Computed values

compound  symmetry  system  functional  minimum energy cost of exchanging two atoms (MLIP) [eV]  relative energy of the lowest alternative ordering in a small cell (MLIP) [meV/atom]
CaGeHRh  P4/nmm  pair: Ge Rh  a learned potential  3.20  275
C2Li2MgO6  P-1  pair: Li Mg  a learned potential  1.06  75